Simulation summary

indium bismuthide (InBi) in P4/nmm was studied in LDA, where its conventional cell volume equals 113.9 Å³ and its number of atoms in the cell equals 4.